DFT results

r2SCAN gives monoclinic BS$_2$Se$_3$Y$_6$(010) surface (C2/m, No. 12) (top layer SeS, then 2 Y) a surface energy of 0.97 J/m². r2SCAN+rVV10 with HSE06 band edges predicts that a trigonal ZrSe$_2$ (0001)/hexagonal perovskite Ba$_5$Nb$_4$O$_{15}$ (0001) heterostructure has a valence offset (film less substrate) of 0.413 eV and a conduction offset (film less substrate) of -2.84 eV. HSE06 gives orthorhombic O$_4$PdTi (Cmmm, No. 65) a volume of 10.3 Å³ per atom. PBEsol predicts that NbVNi12In2 (I4/mmm) has a formation energy of -0.23 eV per atom. r2SCAN with spin–orbit coupling gives C13H13NO6 (P-1) a valence spin splitting of 0.00 meV, a valence spin splitting coefficient α of 0.00 eV Å, a conduction spin splitting of 0.00 meV and a conduction spin splitting coefficient α of 0.00 eV Å. HSE06+D3(BJ) gives trigonal S (P3$_2$21, No. 154) a calculated widest gap near the Fermi level of 3.134 eV and a calculated gap between filled and empty levels of 3.134 eV. Experiment gives S (Fddd) a band gap of 2.65 eV (298 K). r2SCAN predicts that orthorhombic CaGeNi$_2$ (Pmmn, No. 59) has a quadrupole coupling size (Ni) of 17.2 MHz, a highest NQR line (Ni) of 8.78 MHz, a field gradient Vzz (Ge) of 10.5 ×10²¹ V/m², a field gradient's asymmetry (Ge) of 0.35, a quadrupole coupling size (Ge) of 49.8 MHz and a highest NQR line (Ge) of 8.21 MHz. r2SCAN+rVV10 predicts that orthorhombic S$_3$Sr (Aea2, No. 41) has an electron density of states mass of 1.5 m_e, an effective density of conduction states at 300 K of 4.5e+19 per cm³, a distance to the next conduction band of 0.00 eV, a hole mass of 0.75 m_e, a hole density of states mass of 0.74 m_e and an effective density of valence states at 300 K of 1.6e+19 per cm³. r2SCAN gives orthorhombic NiPrSi$_2$ (Cmcm, No. 63) a mean Bader basin volume (Pr) of 19.3 Å³, a mean Bader basin volume (Ni) of 14.7 Å³ and a mean Bader basin volume (Si) of 17.9 Å³. r2SCAN+rVV10 gives monoclinic InS$_4$Sb (P2/m, No. 10) (absolute temperature 300 K) a median speed (heat carriers along the worst direction) of 1.5 km/s and a median lifetime (heat carriers along the worst direction) of 64 ps. r2SCAN+rVV10 gives rhombohedral AlSb$_5$Sn$_4$ (R3m, No. 160) a mean Bader basin volume (Al) of 10.3 Å³, a mean Bader basin volume (Sn) of 35.6 Å³ and a mean Bader basin volume (Sb) of 43.1 Å³. r2SCAN gives a Be$_4$B/AlN (10$\bar{1}$0) Schottky junction an interface energy of 2.29 J/m². PBEsol predicts that rock-salt NY (Fm$\bar{3}$m, No. 225) ((111) plane strained biaxially by -1%) (remark: doubtful: the gap is so narrow that the bands may be crossed or inverted) has a calculated band gap of 0.02 eV. In experiments on unstrained NY (Fm-3m), the band gap is 1.5 eV. r2SCAN gives tetragonal BFe$_2$Ga$_2$La (P4/mmm, No. 123) a quadrupole coupling size (B) of 1.35 MHz and a highest NQR line (B) of 0.675 MHz. r2SCAN with HSE06 band edges predicts that N substituting for S in rhombohedral InS$_6$ScY$_2$ (R3, No. 146) (9b lattice site, (x, y, z) = (0.04, 0.68, 0.27), growth limit where this defect forms most easily) (remark: further charges may be stable) has a formation energy with Fermi level in mid gap of 2.36 eV. r2SCAN+rVV10 gives monoclinic BF$_4$H$_5$O$_2$ (P2$_1$/c, No. 14) a gap slope with pressure of 49.3 meV/GPa, a calculated gap slope with log volume of -1.01 eV, a calculated least direct gap slope with log volume of -1.19 eV and a hydrostatic bulk modulus of 20.4 GPa. r2SCAN gives tetragonal AsCaPt (I4$_1$md, No. 109) a rms displacement along one axis at 0 K (Ca) of 0.055 Å, a rms displacement along one axis at 0 K (Pt) of 0.035 Å and a rms displacement along one axis at 0 K (As) of 0.043 Å. r2SCAN predicts that orthorhombic Al$_7$HfO$_{48}$Ta$_{16}$ (Fmmm, No. 69) has a magnetic moment of 0.01 μB per atom. r2SCAN gives tetragonal BiPd$_2$Pt (P4/mmm, No. 123) a mean Bader charge (Pd) of -0.14 e, a mean Bader charge (Pt) of -0.53 e and a mean Bader charge (Bi) of 0.80 e. r2SCAN+rVV10 gives triclinic PuS$_4$SiTl (P$\bar{1}$, No. 2) a field gradient Vzz (Tl) of 5.66 ×10²¹ V/m², a field gradient's asymmetry (Tl) of 0.41, a field gradient Vzz (Si) of -1.26 ×10²¹ V/m² and a field gradient's asymmetry (Si) of 0.51. r2SCAN shifted to the HSE06 gap gives triclinic Ba$_4$O$_9$Pd$_3$ (P1, No. 1) an onset of direct absorption at 1 per μm of 3.17 eV, a calculated onset above band gap of 0.16 eV, an onset of direct absorption at 10 per μm of 3.55 eV, a direct absorption at 589 nm of 0.00 per μm and an efficiency of an ideal solar cell 0.5 μm thick by direct absorption of 2.8 %. r2SCAN gives orthorhombic AlGa$_3$Ti$_4$ (Pmmm, No. 47) an electron phonon coupling lambda of 0.34, a three lowest branches share of lambda of 25 %, a superconducting temperature of 0.00 K, a superconducting temperature anisotropic of 0.46 K, a Sommerfeld coefficient with phonon enhancement of 16 mJ/(K² mol of formula units) and a states of both spins at Fermi level of 0.64 per eV per atom. r2SCAN with HSE06 band edges predicts that the interface between BiSn and a-Al$_2$O$_3$ (remark: a learned potential made the glass; doubtful) has a hole barrier of 4.204 eV. r2SCAN with HSE06 band edges predicts that a Ba vacancy in orthorhombic ordered Ba$_{0.5}$Ca$_{0.5}$O (Pnma, No. 62) (remark: further charges may be stable) has a zero phonon line (electron capture at charge -1) of 3.24 eV, a relaxation energy (electron capture at charge -1) of 0.86 eV, a mean phonon energy (electron capture at charge -1) of 43 meV, a lower bound on the Huang Rhys factor (electron capture at charge -1) of 20.2, a classical barrier to nonradiative capture (electron capture at charge -1) of 1.63 eV and an emission peak if radiative (electron capture at charge -1) of 2.38 eV.